DFT results

intermetallic Mg2Ni2Ga [Immm] / DFT (r2SCAN) / unit cell volume (Z = 2): 150.8 Å³
Sn [Ia-3] / GFN1-xTB (tight binding) / unit cell volume (16 atoms): 479.5 Å³
intermetallic Ga2Pt [P4/mmm] / DFT-PBE / unit cell volume: 55.98 Å³ / number of formula units Z: 1
titanium ruthenium iridium germanide (Ti2RuIr2Ge2) [I-42d] / DFT (r2SCAN) / unit cell volume: 429.0 Å³ / number of atoms in the cell: 28 / volume per atom: 15.32 Å³
intermetallic HfIrPt [Cmcm] / DFT (r2SCAN) / unit cell volume: 196.4 Å³ / number of formula units Z: 4
perovskite LiNiH3 / DFT (r2SCAN) / unit cell volume (5 atoms): 33.30 Å³
MoAl [Cmme] / EAM (force field) (remark: doubtful: it relaxed to a cell whose proportions differ from the given one's by over 8%) / unit cell volume: 133.9 Å³ / number of formula units Z: 4
Ba2SrSi3O9 [R-3m] / DFT-PBEsol / unit cell volume (hexagonal axes): 517.0 Å³ / number of atoms in the cell: 45